compound & space group & method & energy width ΔE of the hyperbolic window [eV] & mean imaginary part of the interband dielectric function from 800 to 2500 nm \\
\hline
Sr3Ir2Zn4 & C2/m & r2SCAN & 0.00 & 31 \\
La3MgAg2 & P4/mmm, no. 123 & r2SCAN & 0.00 & 31 \\
La3Cu4As4O2 & I4/mmm, no. 139 & r2SCAN & 0.14 & 10 \\
LaMgCu2 & Pmmn & r2SCAN & 0.00 & 36 \\
CsTl4Sb2 & Cmmm, no. 65 & r²SCAN+rVV10 & 0.00 & 26 \\
Y2Th & R-3m, no. 166 & r2SCAN & 0.00 & 45 \\
LaMg4Pt2 & P42/mnm, no. 136 & r2SCAN & 0.00 & 39 \\
PdIn3Sn & C2/m, no. 12 & r2SCAN & 0.00 & 61 \\